{"formula": "Fm-3m LaBi(100)/Fm-3m K2O(110) stack", "xc": "r2SCAN+rVV10", "remark": "this method failed a lab check: work of separation", "separation work [J/m^2]": 0.941}
{"formula": "Pm-3m NiAl(110)/C2/m Ni3Sn4(20-1) stack", "xc": "r2SCAN+rVV10", "separation work [J/m^2]": 2.50, "minimum distance across the interface d_min [angstrom]": 2.41, "ΔΦ (NiAl relative to Ni3Sn4) [eV]": 0.46}
{"formula": "Fm-3m NaI(110)/I-42d CuInS2(110) stack", "xc": "r2SCAN+rVV10", "separation work [J/m^2]": 0.399, "minimum distance across the interface d_min [angstrom]": 2.71, "interface dipole barrier [eV]": -0.998}
{"formula": "P63/mmc Sc2O2S(0001)/R3m InSe(0001) stack", "xc": "r2SCAN+rVV10", "separation work [J/m^2]": 0.26, "minimum distance across the interface d_min [angstrom]": 3.22, "interface dipole barrier [eV]": 0.09}
{"formula": "P-3m1 Sb2Te(0001)/Fm-3m Rb2PbCl6(111) stack", "xc": "r2SCAN+rVV10", "remark": "this method failed a lab check: work of separation", "separation work [J/m^2]": 0.54}
{"formula": "Fm-3m Cs2GeF6(110)/Pnma LaYO3(001) stack", "xc": "r2SCAN+rVV10", "separation work [J/m^2]": 0.54, "minimum distance across the interface d_min [angstrom]": 2.55, "interface dipole barrier [eV]": -1.53}
{"formula": "P63mc GaN(11-20) on Pmc21 AlGaN2(100) [wurtzite (11-20)], fit 3", "xc": "r2SCAN+rVV10", "separation work [J/m^2]": 4.93, "minimum distance across the interface d_min [angstrom]": 1.88, "interface dipole barrier [eV]": 0.331}
{"formula": "I4/mcm TiSb2(101) on Pnma NiSi(001)", "xc": "r2SCAN+rVV10", "separation work [J/m^2]": 2.04, "minimum distance across the interface d_min [angstrom]": 2.47, "ΔΦ (TiSb2 relative to NiSi) [eV]": -0.200}
{"formula": "P4/nmm CuMnAs(001)/Fm-3m NiO(100) stack", "xc": "r2SCAN+rVV10", "remark": "this method failed a lab check: work of separation", "separation work [J/m^2]": 1.68}
{"formula": "Fm-3m NaF(100) on P4/nmm Ba2OTe(001)", "xc": "r2SCAN+rVV10", "separation work [J/m^2]": 0.295, "minimum distance across the interface d_min [angstrom]": 3.11, "interface dipole barrier [eV]": -0.754}
{"formula": "P42/mnm MgF2(110)/P63/mmc InGaO3(0001) stack", "xc": "r2SCAN+rVV10", "separation work [J/m^2]": 0.49, "minimum distance across the interface d_min [angstrom]": 1.96, "interface dipole barrier [eV]": 1.53}
{"formula": "Fm-3m KH(100) on I4/mmm K2MgH4(001)", "xc": "r2SCAN+rVV10", "separation work [J/m^2]": 0.414, "minimum distance across the interface d_min [angstrom]": 2.75, "interface dipole barrier [eV]": -0.224}
{"formula": "Pnma SnS(100) on R-3m Bi2Te3(0001)", "xc": "r2SCAN+rVV10", "separation work [J/m^2]": 0.34, "minimum distance across the interface d_min [angstrom]": 3.66}
{"formula": "P-4m2 AlGaAs2(100) [zincblende (110)]/P-4m2 AlInAs2(112) [zincblende (110)] stack, lattice match 3", "xc": "r2SCAN+rVV10", "separation work [J/m^2]": 1.80, "closest atomic contact across the interface [angstrom]": 2.45, "interface dipole potential step [eV]": 0.05}
{"formula": "Pa-3 FeS2(100)/Pm-3m SrTiO3(100) stack", "xc": "r2SCAN+rVV10", "separation work [J/m^2]": 0.90, "minimum distance across the interface d_min [angstrom]": 2.60, "interface dipole barrier [eV]": -0.60}
{"formula": "Fm-3m Pd(100)/I41/a SrZnF4(001) stack", "xc": "r2SCAN+rVV10", "remark": "this method failed a lab check: work of separation", "separation work [J/m^2]": 0.630}